DFT results

* ordered Si₀.₅Sn₀.₅ (space group P6̄m2, no. 187): DFT-r2SCAN lattice parameter a 4.232 angstrom, c-axis lattice parameter 6.993 angstrom, ρ 4.494 g cm⁻³, average nearest-neighbor distance ⟨dNN⟩ 2.485 angstrom, smallest first-neighbour distance of tin 2.602 angstrom, first-shell Sn bond distance (max.) 2.838 angstrom
* Ti₅Co₄Al intermetallic (space group P4/mmm, no. 123): DFT-PBEsol cell volume per atom 13.3 Å^3/atom
* Ta4Mo2C3 (space group P3m1): DFT-PBEsol second-order elastic constant C44 129.6 GPa, VRH Poisson's ratio 0.269, isotropic aggregate VP 5.961 km s⁻¹, transverse wave speed cT in a polycrystalline solid 3.350 km s⁻¹, Debye temperature derived from elastic moduli 470.2 K
* strontium cadmium germanide (SrCdGe) (space group Pnma, no. 62), conduction-band electrons: r²SCAN+SOC (remark: The undoped crystal's own electrons and holes change the coefficient by 10 μV/K or more up to 10²⁰ per cm³ at 300 K, up to 10²⁰ at 600 K and up to 10²¹ at 900 K, and the second set's often at heavier doping and lower temperature too. Those values hang on the overlap, and on giving electrons and holes the same relaxation time. r2SCAN can close a real gap. HSE06 gives these bands no gap) S (900 K, doping 1e+18 cm⁻³) -35 μV K⁻¹, S (900 K, doping 1e+19 cm⁻³) -37 μV K⁻¹, S (900 K, doping 1e+20 cm⁻³) -51 μV K⁻¹, S (900 K, doping 1e+21 cm⁻³) -88 μV K⁻¹